DFT results

- RhY6Se3S2 in C2/m, No. 12: r2SCAN elastic constant (C11) 156 GPa, elastic constant (C12) 32.4 GPa, elastic constant (C13) 40.5 GPa, elastic constant (C22) 142 GPa, elastic constant (C23) 72.9 GPa, elastic constant (C33) 128 GPa
- NiY2BaO5 in Immm, No. 71: r2SCAN+U elastic constant (C44) 60.5 GPa, elastic constant (C55) 103 GPa, elastic constant (C66) 46.2 GPa
- C14H20N6O8S2Zn in P-1, No. 2: r2SCAN+rVV10 elastic constant (C11) 25.7 GPa, elastic constant (C12) 9.7 GPa, elastic constant (C13) 11.6 GPa, elastic constant (C22) 45.7 GPa, elastic constant (C23) 28.4 GPa, elastic constant (C33) 50.2 GPa
- Ga2PdTm in Cmcm, No. 63: r2SCAN elastic constant (C44) 67.9 GPa, elastic constant (C55) 85.0 GPa, elastic constant (C66) 42.1 GPa
- Cu3PtLa4 in Pmm2, No. 25: r2SCAN elastic constant (C11) 76.2 GPa, elastic constant (C12) 44.1 GPa, elastic constant (C13) 52.4 GPa, elastic constant (C22) 83.0 GPa, elastic constant (C23) 50.2 GPa, elastic constant (C33) 67.3 GPa
- Cu2Pd2LaCa in P-3m1, No. 164: r2SCAN elastic constant (C11) 128 GPa, elastic constant (C12) 88.6 GPa, elastic constant (C13) 47.1 GPa, elastic constant (C33) 73.0 GPa, elastic constant (C44) 26.6 GPa, elastic constant (C14) -0.2 GPa
- In2Zn3Ba2 in C2/m, No. 12: r2SCAN elastic constant (C44) 10.8 GPa, elastic constant (C55) 11.0 GPa, elastic constant (C66) 19.6 GPa, elastic constant (C15) -2.5 GPa, elastic constant (C25) 5.0 GPa, elastic constant (C35) -9.4 GPa
- Al2ZnPt5 in Cmmm, No. 65: r2SCAN elastic constant (C44) 127 GPa, elastic constant (C55) 98.1 GPa, elastic constant (C66) 116 GPa
- CaSiN2 in I-42d, No. 122: r2SCAN elastic constant (C11) 358 GPa, elastic constant (C12) 70.7 GPa, elastic constant (C13) 115 GPa, elastic constant (C33) 145 GPa, elastic constant (C44) 119 GPa, elastic constant (C66) 53.9 GPa
- Pd3Zr2 in Cmcm, No. 63: r2SCAN elastic constant (C44) 24.5 GPa, elastic constant (C55) 43.5 GPa, elastic constant (C66) 34.6 GPa
- RhTeS in P2_13, No. 198: r2SCAN elastic constant (C11) 205 GPa, elastic constant (C12) 63.4 GPa, elastic constant (C44) 44.2 GPa
- Al8CuIr2 in Immm, No. 71: r2SCAN elastic constant (C44) 80.6 GPa, elastic constant (C55) 105 GPa, elastic constant (C66) 35.0 GPa
- GaInS3 in Cmc2_1, No. 36: r2SCAN+rVV10 elastic constant (C44) 3.7 GPa, elastic constant (C55) 32.6 GPa, elastic constant (C66) 15.9 GPa
- Pt3Nb5 in Cmmm, No. 65: r2SCAN elastic constant (C11) 245 GPa, elastic constant (C12) 208 GPa, elastic constant (C13) 211 GPa, elastic constant (C22) 312 GPa, elastic constant (C23) 146 GPa, elastic constant (C33) 310 GPa
- Ir4RhV in Cmmm, No. 65: r2SCAN elastic constant (C11) 555 GPa, elastic constant (C12) 244 GPa, elastic constant (C13) 239 GPa, elastic constant (C22) 541 GPa, elastic constant (C23) 219 GPa, elastic constant (C33) 557 GPa
- AgRu(SO4)2 in C2/m: r2SCAN elastic constant (C11) 94.9 GPa, elastic constant (C12) 40.4 GPa, elastic constant (C13) 27.9 GPa, elastic constant (C22) 179 GPa, elastic constant (C23) 56.0 GPa, elastic constant (C33) 76.3 GPa
- Ta6AlC3S6 in C2/m, No. 12: r2SCAN elastic constant (C11) 289 GPa, elastic constant (C12) 71.0 GPa, elastic constant (C13) 74.2 GPa, elastic constant (C22) 287 GPa, elastic constant (C23) 73.7 GPa, elastic constant (C33) 190 GPa
- Ba2MnB2O6 in C2/m, No. 12: r2SCAN+U elastic constant (C11) 187 GPa, elastic constant (C12) 95.3 GPa, elastic constant (C13) 35.4 GPa, elastic constant (C22) 234 GPa, elastic constant (C23) 58.1 GPa, elastic constant (C33) 98.8 GPa
- EuBS3O12 in C2/c, No. 15: r2SCAN elastic constant (C11) 76.0 GPa, elastic constant (C12) 28.6 GPa, elastic constant (C13) 29.6 GPa, elastic constant (C22) 111 GPa, elastic constant (C23) 33.5 GPa, elastic constant (C33) 95.3 GPa
- Ir2Si3 in P6_3/mmc, No. 194: r2SCAN elastic constant (C11) 263 GPa, elastic constant (C12) 214 GPa, elastic constant (C13) 121 GPa, elastic constant (C33) 460 GPa, elastic constant (C44) 97.7 GPa
- CuMnGeS4 in Imma: r2SCAN elastic constant (C11) 135 GPa, elastic constant (C12) 32.9 GPa, elastic constant (C13) 64.2 GPa, elastic constant (C22) 142 GPa, elastic constant (C23) 72.8 GPa, elastic constant (C33) 114 GPa
- PtNi2S6 in C2/m, No. 12: r2SCAN+rVV10 elastic constant (C46) 8.7 GPa
- Al4Ag3MgLa2 in P-4m2, No. 115: r2SCAN elastic constant (C11) 122 GPa, elastic constant (C12) 41.0 GPa, elastic constant (C13) 60.7 GPa, elastic constant (C33) 102 GPa, elastic constant (C44) 46.8 GPa, elastic constant (C66) 32.6 GPa
- sphene (TiCaSiO5) in C2/c, No. 15: r2SCAN elastic constant (C11) 208 GPa, elastic constant (C12) 80.6 GPa, elastic constant (C13) 65.5 GPa, elastic constant (C22) 331 GPa, elastic constant (C23) 91.3 GPa, elastic constant (C33) 257 GPa